Calculated properties

r2SCAN meta-GGA gives TlMo3Se3 (P63/m, no. 176) a Tl 6s partial density of states at the Fermi level per eV per Tl atom of 0.00, a Tl 6p partial density of states at the Fermi level per eV per Tl atom of 0.007, a Mo 4d partial density of states at the Fermi level per eV per Mo atom of 0.032 and a Se 4p partial density of states at the Fermi level per eV per Se atom of 0.004.
r2SCAN+rVV10 predicts that Ga2Nb3S6 (R32, no. 155) has a Ga 4s partial density of states at the Fermi level per eV per Ga atom of 0.030, a Ga 4p partial density of states at the Fermi level per eV per Ga atom of 0.046, a Nb 4d partial density of states at the Fermi level per eV per Nb atom of 0.71 and a S 3p partial density of states at the Fermi level per eV per S atom of 0.072.
r2SCAN meta-GGA predicts that Dy3Ga5 (Pnma, no. 62) has a Dy 5d partial density of states at the Fermi level per eV per Dy atom of 0.64, a Ga 4s partial density of states at the Fermi level per eV per Ga atom of 0.024 and a Ga 4p partial density of states at the Fermi level per eV per Ga atom of 0.30.
r2SCAN meta-GGA gives Mg2Ag5In (Pbam, no. 55) an Ag 4d partial density of states at the Fermi level per eV per Ag atom of 0.034, an In 5s partial density of states at the Fermi level per eV per In atom of 0.093 and an In 5p partial density of states at the Fermi level per eV per In atom of 0.49.
r2SCAN meta-GGA predicts that Mg3PdGa3Si2 (P-62m) has a Pd 4d partial density of states at the Fermi level per eV per Pd atom of 0.044, a Ga 4s partial density of states at the Fermi level per eV per Ga atom of 0.037, a Ga 4p partial density of states at the Fermi level per eV per Ga atom of 0.19 and a Si 3p partial density of states at the Fermi level per eV per Si atom of 0.30.
r2SCAN meta-GGA gives Ba3Pt2Zn3 (Cmcm, no. 63) a Ba 5d partial density of states at the Fermi level per eV per Ba atom of 0.80, a Pt 5d partial density of states at the Fermi level per eV per Pt atom of 0.15 and a Zn 3d partial density of states at the Fermi level per eV per Zn atom of 0.007.
r2SCAN meta-GGA gives Sr2Pd4AuSn3 (P-4m2) a Sr 4d partial density of states at the Fermi level per eV per Sr atom of 0.39, a Pd 4d partial density of states at the Fermi level per eV per Pd atom of 0.26, an Au 5d partial density of states at the Fermi level per eV per Au atom of 0.096, a Sn 5s partial density of states at the Fermi level per eV per Sn atom of 0.048 and a Sn 5p partial density of states at the Fermi level per eV per Sn atom of 0.65.
r2SCAN meta-GGA gives ZrMoGe (Pnma, no. 62) a Zr 4d partial density of states at the Fermi level per eV per Zr atom of 0.50, a Mo 4d partial density of states at the Fermi level per eV per Mo atom of 0.58, a Ge 4s partial density of states at the Fermi level per eV per Ge atom of 0.006 and a Ge 4p partial density of states at the Fermi level per eV per Ge atom of 0.076.
r2SCAN meta-GGA predicts that dimanganese phosphide (Mn2P) (P4/nmm, no. 129) has a Mn 3d partial density of states at the Fermi level per eV per Mn atom of 0.55 and a P 3p partial density of states at the Fermi level per eV per P atom of 0.15.
r2SCAN meta-GGA predicts that SrPd6In6 (Immm, no. 71) has a Sr 4d partial density of states at the Fermi level per eV per Sr atom of 0.51, a Pd 4d partial density of states at the Fermi level per eV per Pd atom of 0.41, an In 5s partial density of states at the Fermi level per eV per In atom of 0.069 and an In 5p partial density of states at the Fermi level per eV per In atom of 0.59.
r2SCAN meta-GGA gives Ca3MnN4 (Pmn21, no. 31) a Ca 3d partial density of states at the Fermi level per eV per Ca atom of 0.089, a Mn 3d partial density of states at the Fermi level per eV per Mn atom of 1.11 and a N 2p partial density of states at the Fermi level per eV per N atom of 0.28.
r2SCAN meta-GGA gives La4Fe3Al16 (P4/mmm, no. 123) a La 5d partial density of states at the Fermi level per eV per La atom of 0.32, a La 4f partial density of states at the Fermi level per eV per La atom of 0.071, a Fe 3d partial density of states at the Fermi level per eV per Fe atom of 0.74 and an Al 3p partial density of states at the Fermi level per eV per Al atom of 0.16.
r2SCAN meta-GGA predicts that Y2AgO4 (I4/mmm, no. 139) has an Y 4d partial density of states at the Fermi level per eV per Y atom of 0.003, an Ag 4d partial density of states at the Fermi level per eV per Ag atom of 0.21 and an O 2p partial density of states at the Fermi level per eV per O atom of 0.056.
r2SCAN meta-GGA gives Zr5AuIn4 (P4/mmm, no. 123) a Zr 4d partial density of states at the Fermi level per eV per Zr atom of 0.87, an Au 5d partial density of states at the Fermi level per eV per Au atom of 0.10, an In 5s partial density of states at the Fermi level per eV per In atom of 0.026 and an In 5p partial density of states at the Fermi level per eV per In atom of 0.13.
r2SCAN meta-GGA predicts that Gd2Zn17 (R-3m, no. 166) has a Gd 5d partial density of states at the Fermi level per eV per Gd atom of 0.66, a Gd 4f partial density of states at the Fermi level per eV per Gd atom of 0.035 and a Zn 3d partial density of states at the Fermi level per eV per Zn atom of 0.005.
r2SCAN meta-GGA gives Hf2ZrGaN (Cmcm, no. 63) a Hf 5d partial density of states at the Fermi level per eV per Hf atom of 0.70, a Zr 4d partial density of states at the Fermi level per eV per Zr atom of 0.68, a Ga 4s partial density of states at the Fermi level per eV per Ga atom of 0.015, a Ga 4p partial density of states at the Fermi level per eV per Ga atom of 0.16 and a N 2p partial density of states at the Fermi level per eV per N atom of 0.048.
r2SCAN meta-GGA gives YCo6Ga6 (Immm) an Y 4d partial density of states at the Fermi level per eV per Y atom of 0.50, a Co 3d partial density of states at the Fermi level per eV per Co atom of 0.67, a Ga 4s partial density of states at the Fermi level per eV per Ga atom of 0.029 and a Ga 4p partial density of states at the Fermi level per eV per Ga atom of 0.22.
r2SCAN+U gives Cu4PtO5 (P2/m, no. 10) a Cu 3d partial density of states at the Fermi level per eV per Cu atom of 0.43, a Pt 5d partial density of states at the Fermi level per eV per Pt atom of 0.30 and an O 2p partial density of states at the Fermi level per eV per O atom of 0.15.
r2SCAN meta-GGA gives LaTiPt2Cu (I-4m2, no. 119) a La 5d partial density of states at the Fermi level per eV per La atom of 0.82, a La 4f partial density of states at the Fermi level per eV per La atom of 0.10, a Ti 3d partial density of states at the Fermi level per eV per Ti atom of 1.67, a Pt 5d partial density of states at the Fermi level per eV per Pt atom of 0.20 and a Cu 3d partial density of states at the Fermi level per eV per Cu atom of 0.10.
r2SCAN meta-GGA gives Sr2Pt3AuSb4 (P-4m2) a Sr 4d partial density of states at the Fermi level per eV per Sr atom of 0.24, a Pt 5d partial density of states at the Fermi level per eV per Pt atom of 0.26, an Au 5d partial density of states at the Fermi level per eV per Au atom of 0.10, a Sb 5s partial density of states at the Fermi level per eV per Sb atom of 0.053 and a Sb 5p partial density of states at the Fermi level per eV per Sb atom of 0.38.
r2SCAN+rVV10 gives TiVTe4 (C2/m, no. 12) a Ti 3d partial density of states at the Fermi level per eV per Ti atom of 0.48, a V 3d partial density of states at the Fermi level per eV per V atom of 1.09, a Te 5s partial density of states at the Fermi level per eV per Te atom of 0.006 and a Te 5p partial density of states at the Fermi level per eV per Te atom of 0.27.
r2SCAN meta-GGA gives CaMg2In (Pmmn, no. 59) a Ca 3d partial density of states at the Fermi level per eV per Ca atom of 0.47, an In 5s partial density of states at the Fermi level per eV per In atom of 0.017 and an In 5p partial density of states at the Fermi level per eV per In atom of 0.36.
r2SCAN+rVV10 predicts that La2MnInSe5 (Cmc21, no. 36) has a La 5d partial density of states at the Fermi level per eV per La atom of 0.022, a La 4f partial density of states at the Fermi level per eV per La atom of 0.007, a Mn 3d partial density of states at the Fermi level per eV per Mn atom of 0.038, an In 5s partial density of states at the Fermi level per eV per In atom of 0.088, an In 5p partial density of states at the Fermi level per eV per In atom of 0.017 and a Se 4p partial density of states at the Fermi level per eV per Se atom of 0.027.
r2SCAN meta-GGA predicts that Mn2Pt9As (P4/mmm) has a Mn 3d partial density of states at the Fermi level per eV per Mn atom of 0.18, a Pt 5d partial density of states at the Fermi level per eV per Pt atom of 0.72, an As 4s partial density of states at the Fermi level per eV per As atom of 0.016 and an As 4p partial density of states at the Fermi level per eV per As atom of 0.22.